Computed values

Sc2MgP2 (P4/mbm, No. 127) by r²SCAN -> electric field gradient Vzz at Sc 2.41 ×10²¹ V/m², EFG asymmetry (Sc) 0.93, Sc NQCC (absolute value) 12.8 MHz, Sc NQR frequency ν_NQR (highest line) 2.49 MHz, electric field gradient Vzz at Mg -0.81 ×10²¹ V/m², EFG asymmetry (Mg) 0.00
BaSm2O3 (P-3m1, No. 164) by r²SCAN-L -> atomic volume 17.3 Å^3/atom
Pb2BiNbO6 (R3, No. 146) by r²SCAN -> reciprocal of the direction-averaged inverse hole effective mass 0.663 mₑ
CsTlTe2 (I4/mcm) by r²SCAN+rVV10 -> normalized first moment of the occupied Te 5s projected density of states about the VBM -10.16 eV, 5p-projected electron count per Te site in the occupied bands 4.5, normalized first moment of the occupied Te 5p projected density of states about the VBM -1.31 eV
Na3Bi (P-3c1), Ge substituting for Bi, 1 in 6 by SevenNet-0 (machine-learned potential) -> substitution energy E_sub 1.31 eV
Ba2GaSn3(20-1) surface (Cm, No. 8), Sn-terminated, with Ba and Ga beneath and, on the other side, Sn-terminated, with Ba and Sn beneath by r²SCAN -> averaged surface energy E_surf 0.45 J m⁻², mean surface stress (fxx + fyy)/2 (tension positive) 0.9 N/m
amorphous Si26Ag16S58 by r²SCAN+rVV10 (remark: a learned potential made the glass) -> specific heat capacity in the harmonic approximation at 100 K 0.278 kJ/(kg K), specific heat capacity in the harmonic approximation at 150 K 0.364 kJ/(kg K), specific heat capacity in the harmonic approximation at 200 K 0.423 kJ/(kg K), specific heat capacity in the harmonic approximation at 250 K 0.464 kJ/(kg K), specific heat capacity in the harmonic approximation at 300 K 0.492 kJ/(kg K), specific heat capacity in the harmonic approximation at 400 K 0.525 kJ/(kg K)
bismuth (0001)–titanium monosilicide (001) interface by r²SCAN+rVV10 -> ideal work of separation (W_sep) 0.98 J m⁻², metal–substrate work of adhesion Wa (not exceeding 2σ_metal) 0.62 J m⁻², wetting angle 0 deg, interlayer distance at the interface 2.15 Å
Cs2Rb3IO6 (C2/m) by r²SCAN -> stiffness coefficient c44 10.0 GPa, stiffness coefficient c55 21.1 GPa, stiffness coefficient c66 18.0 GPa, stiffness coefficient c15 8.6 GPa, stiffness coefficient c25 -5.1 GPa, stiffness coefficient c35 6.0 GPa
TiCoIrPt (P4222) by r²SCAN+rVV10 -> density of states within about 0.4 eV of the Fermi energy 0.660 states/eV per atom, spin polarisation in the vicinity of the Fermi level -32.72 %, highest spin moment of any atom 1.917 μB
jacobsite (MnFe2O4) by r²SCAN+U -> maximum phonon frequency 633 cm^-1, phonon band center 344 cm^-1, θD (from mean phonon frequency) 660 K, largest frequency gap in the phonon band structure 19 cm^-1, zero-point vibrational energy 64.0 meV atom⁻¹, mass-specific isochoric heat capacity at 298 K 0.593 kJ/(kg K)
SrAu2S4 (I41/a, No. 88) by r²SCAN -> electric field gradient Vzz at Sr 0.91 ×10²¹ V/m², EFG asymmetry (Sr) 0.00, Sr NQCC (absolute value) 6.67 MHz, Sr NQR frequency ν_NQR (highest line) 1.11 MHz, electric field gradient Vzz at S -17.6 ×10²¹ V/m², EFG asymmetry (S) 0.72
MgCd2ZnSe4 (P-42m, No. 111) by AM05 -> ΔEf -0.71 eV per atom
Ta2Rh2GaSb (I-42d, No. 122) by r²SCAN -> electric field gradient Vzz at Ta 6.09 ×10²¹ V/m², EFG asymmetry (Ta) 0.97, Ta NQCC (absolute value) 466 MHz, Ta NQR frequency ν_NQR (highest line) 89.8 MHz, electric field gradient Vzz at Rh -4.93 ×10²¹ V/m², EFG asymmetry (Rh) 0.99
film of Si2CN4 (100) on hexagonal cadmium sulfide (11-20) by r²SCAN+rVV10 -> separation work 0.718 J m⁻², shortest distance across the interface 2.18 Å, interface dipole potential 0.606 eV
LiAg3Ru2O6 (C2/m, No. 12) by r²SCAN -> Curie point Tc 181 K, magnon energy bandwidth 184 meV